First-principles data

r2SCAN run on Sc10As3P3 (P-62m) finished: T_CW = 144 K
r2SCAN+rVV10 run on Pd2SeS (Pmc21) finished: magnetization M = 0.0 μB/atom
r2SCAN+rVV10 run on KCrP2Se2S5 (C2) finished: distance to the convex hull = 2 meV atom⁻¹, crystal binding energy relative to isolated atoms = 3.62 eV atom⁻¹, calculated density = 2.98 g/cc
r2SCAN and r2SCAN+rVV10 run on Mg3Te2Se (Cc, monoclinic) finished: static dielectric constant = 7
r2SCAN run on HfZr3O (Pm-3m, cubic) finished: average volume per atom = 19 Å³/atom
r2SCAN run on RbKAuAs (P2_1/m, monoclinic) finished: computed energy band gap = 1.2 eV
r2SCAN run on Fe3CoNi2Ge3 (Amm2, orthorhombic) finished: average volume per atom = 12 Å³/atom
r2SCAN+rVV10 shifted to the HSE06 gap run on K3Ac3ZrS8 (R-3m, rhombohedral) finished: direct-transition absorption onset at α = 1 × 10⁴ cm⁻¹ = 3.19 eV, computed absorption edge offset above E_g = 0.08 eV, direct-transition absorption onset at α = 10 × 10⁴ cm⁻¹ = 3.53 eV, linear absorption coefficient (direct transitions, 589 nm) = 0.00 per μm, ideal solar cell efficiency for a 0.5 μm thick absorber with direct absorption only = 2.9 %
HSE06 run on Y3ONS2 (C2/m), C on O's site (remark: further charges may be stable) finished: (4+/3+) thermodynamic transition level above the valence band edge = 1.18 eV, (4+/3+) thermodynamic transition level below the conduction band edge = 2.05 eV, (3+/-) thermodynamic transition level above the valence band edge = 2.10 eV, (3+/-) thermodynamic transition level below the conduction band edge = 1.14 eV, (-/2-) thermodynamic transition level above the valence band edge = 2.63 eV, (-/2-) thermodynamic transition level below the conduction band edge = 0.61 eV
r2SCAN+U run on KFe4(PO4)3 (P2_1/c, monoclinic) finished: average volume per atom = 13 Å³/atom
r2SCAN run on Ba4InReO8 (Cmmm, orthorhombic) finished: Re NQCC (absolute value) = 1243 MHz, highest NQR transition frequency for Re = 362 MHz
r2SCAN+rVV10 run on SrCaCuO2Br2 (I4mm, tetragonal) finished: Cu–O nearest-neighbor distance = 1.95 angstrom, Ca–O nearest-neighbor distance = 2.46 angstrom, Sr–O nearest-neighbor distance = 2.60 angstrom, Cu–Br nearest-neighbor distance = 2.89 angstrom, Sr–Br nearest-neighbor distance = 3.10 angstrom
r2SCAN run on Ag4TeSe5 (I4/m) finished: interband contribution to ε_2 at 3 eV = 8.9, interband contribution to ε_2 at 5 eV = 7.4
DD-r2SCANH run on SrTlO6I (P312, trigonal), uniaxial strain ε = -2% along [1-100] finished: computed smallest valence-to-conduction band gap at the same k-point = 4.659 eV
r2SCAN run on NbCo2B (P2_1/c, monoclinic), V_B⁰, B-rich conditions finished: E_f = 2.4 eV
MACE-MPA-0 (machine-learned potential) run on ordered Ge0.4Si0.6 (Imma, orthorhombic), ε_biax = -2% in the (010) plane finished: strain energy E_s = 9.165 meV atom⁻¹, average in-plane stress (σ_xx + σ_yy)/2 (tensile > 0) = -3.503 GPa
r2SCAN run on UAl2Si (P4/mmm) finished: interband contribution to ε_2 at 3 eV = 16, interband contribution to ε_2 at 5 eV = 9.4
r2SCAN+rVV10 run on Tm (0001) covered by Mg (0001) finished: work of separation = 1.94 J m⁻², shortest nearest-neighbor distance across the interface = 3.10 angstrom, work function difference (Mg minus Tm) = 0.460 eV
r2SCAN run on YZrPd6 (P4/mmm, tetragonal) finished: modulus of rigidity = 74.9 GPa, Young's modulus (Y) = 194 GPa, Poisson's ratio (μ) = 0.30, calculated density = 10.3 g/cc, incompressibility K = 159 GPa, universal anisotropy factor A_U = 0.20
r2SCAN run on PbCuF6 (P-1) finished: distance to the convex hull = 0.0 meV atom⁻¹, crystal binding energy relative to isolated atoms = 3.49 eV atom⁻¹, calculated density = 5.79 g/cc, SOC-corrected formation energy = -1.954 eV atom⁻¹
HSE06 run on EuAl2Te4 (P4/nbm) finished: computed energy band gap = 1.8 eV
optB86b-vdW run on KNbTe2 (P63/mmc) finished: average volume per atom = 28 Å³/atom
r2SCAN run on Cr2B (Pnma) finished: magnetization M = 0.0 μB/atom
r2SCAN run on Li3SrMnN3 (R-3, rhombohedral) finished: highest phonon frequency ω_max = 813 cm-1, frequency of the highest longitudinal optical (LO) mode at the Γ point = 813 cm-1, ⟨ω_ph⟩ = 383 cm-1, θ_D (from mean phonon frequency) = 736 K, maximum phonon gap = 131 cm-1, zero-point vibrational energy (ZPVE) = 71.3 meV atom⁻¹